DFT results

[HSE06] LaPd4Zn (No. 65): volume per atom = 18.2 Å³ per atom
[r2SCAN] Sc3Pt4In (Pmma): volume per atom = 17.7 Å³ per atom
[rVV10] Hf2SnSSe5 (No. 156), +2.4% uniaxial strain along [11-20]: volume per atom = 26.1 Å³ per atom
[r2SCAN+rVV10] Cs3AgMg2Br9 (P-3m1): volume per atom = 31.0 Å³ per atom